Calculated properties

crystal, space group, method, E_f [eV per atom]
Am2SiO4(CO3), P-1, DFT-r2SCAN, -2.80